With LDA, we obtain for TiZnAu (I4mm) a net moment per formula unit of 0.00 μB.
With r2SCAN, we obtain for RbLiAu4 (Cmmm) a net moment per formula unit of 0.00 μB.
Calculations on Np3Se4 (I-43d) with r2SCAN yield a net moment per formula unit of 13.00 μB.
With r2SCAN, we obtain for GdCo2Ni2B (Cmmm) a net moment per formula unit of 4.68 μB.
With r2SCAN, we obtain for Li5CrMn3As4 (Cm) a net moment per formula unit of 0.00 μB.
With r2SCAN, we obtain for cadmium arsenate (P-1) a net moment per formula unit of 0.00 μB.
Calculations on Fe7Co (Fm-3m) with PBEsol (remark: doubtful; another spin order may be lower) yield a net moment per formula unit of 3.05 μB.
With r2SCAN, we obtain for SrFeAsO (Imm2) a net moment per formula unit of 0.00 μB.
Calculations on MgCu4Sn-type MgGdNi4 with LAK yield a net moment per formula unit of 7.72 μB.
Calculations on Sc7InAl24N32 (Cmm2) with r²SCANh yield a net moment per formula unit of 0.00 μB.
With r²SCAN+rVV10, we obtain for Sc2S3 (C2/m) a net moment per formula unit of 0.00 μB.
Calculations on Gd2Au2Sn (P4/mbm) with WC (remark: other calculations of this phase find no net moment) yield a net moment per formula unit of 14.13 μB.
Calculations on Co4OsPt3 (P-6m2) with r2SCAN yield a net moment per formula unit of 9.41 μB.
Calculations on Tl2SrNpF8 (Pmmm) with r²SCAN+U yield a net moment per formula unit of 3.0 μB.
With HSE06, we obtain for Pb2ZrO6 (Cmmm) a net moment per formula unit of 0.00 μB.
With r2SCAN, we obtain for PbNi2Sn2O7 (I4/mmm) (remark: not the ground state) a net moment per formula unit of 4.00 μB.
Calculations on Ca3IrO6 (Fm-3m) with r²SCAN-L (remark: doubtful: the run may have ended in a false, metastable or unconverged electronic or spin state) yield a net moment per formula unit of 0.00 μB.
Calculations on LaNiNH (P4_2/mmc) with r2SCAN yield a net moment per formula unit of 0.00 μB.
With r²SCAN+U, we obtain for CuMnAm2O6 (P2_1/c) a net moment per formula unit of 14.0 μB.
Calculations on Ga2Si2O7 (C2/c) with HSE06 yield a net moment per formula unit of 0.00 μB.
With HSE06, we obtain for MnSO4 (Pmn21) a net moment per formula unit of 0.00 μB.
Calculations on CaC2O2N2 (R-3) with HSE06 yield a net moment per formula unit of 0.00 μB.
Calculations on TcCl2F2 (P-42_1m) with r2SCAN yield a net moment per formula unit of 0.00 μB.
Calculations on H2CoSeO5 (C2/c) with HSE06 (remark: other calculations of this phase find no net moment) yield a net moment per formula unit of 3.00 μB.